Calculated properties

Formula, Symmetry, Theory, Result
CoIrZnGa, "F-43m, #216", r²SCAN, Co-3d N(EF) per eV per Co atom 0.34; Ir-5d N(EF) per eV per Ir atom 0.22; Zn-3d N(EF) per eV per Zn atom 0.015; Ga-4s N(EF) per eV per Ga atom 0.023; Ga-4p N(EF) per eV per Ga atom 0.16
TaVMo6, "Cmmm, #65", r²SCAN, Ta-5d N(EF) per eV per Ta atom 0.24; V-3d N(EF) per eV per V atom 0.42; Mo-4d N(EF) per eV per Mo atom 0.37
Fr3Os2O8, R-3m, r²SCAN, Os-5d N(EF) per eV per Os atom 1.78; O-2p N(EF) per eV per O atom 0.58
Y4C, P-3m1, r²SCAN, Y-4d N(EF) per eV per Y atom 0.72; C-2p N(EF) per eV per C atom 0.053